We ran isotropic Eliashberg theory in r²SCAN on MgAg2In [Fm-3m] and found that its isotropic Eliashberg Tc (r2SCAN, SOC-corrected where applicable) is 0.0 K.